Simulation summary

compound, theory, remark, vibrational entropy at 300 K [k_B per atom], zero-point energy [meV/atom]
a-Ge₁₆Se₇₅Te₉, r2SCAN+rVV10, a learned potential made the glass, 5.16, 25.8
a-Ge₄₁S₅Se₂₉Si₂₅, r2SCAN+rVV10, a learned potential made the glass, 3.93, 37.9
a-Ge₈S₆₈Sb₂₄, r2SCAN+rVV10, a learned potential made the glass, 4.16, 36.6
amorphous Zr64Y36 oxide, r2SCAN+rVV10, a learned potential made the glass, 2.36, 65.1